Computed values

formula & space group & functional & complexity factor of the holes in HSE06 & hole mass in HSE06, in the lightest direction [mₑ] & hole mass in HSE06, in the heaviest direction [mₑ] & least vertical distance from the holes' band to the next, near its edge, in HSE06 [eV] & assured complexity factor of the holes in HSE06 & assured density-of-states mass of the holes in HSE06 [mₑ] \\
\hline
Ca5Ga2As6 & Pbam & HSE06 & 5.7 & 0.19 & 7.69 & 0.00 & 5.7 & 1.57 \\